Simulation summary

formula, symmetry, system, theory, extinction ratio of the wire grid at 193 nm [dB], wire-grid polarizer transmittance at 193 nm [%]
In₃CuSb₂Te₂, "P4̄m2, #115", -, "Meep, on r2SCAN+rVV10 with the gap of HSE06", 15.7, 29
Er₂K₂B₂TeO₁₀, "P2₁/c, #14", -, "Meep, on r2SCAN with the gap of HSE06", 7.1, 63
SnMgSb₂, "I4̄2d, #122", "gap: own, wavelength: 193, period: 100, width: 30, height: 150", "Meep, on r2SCAN+rVV10", 11.5, 28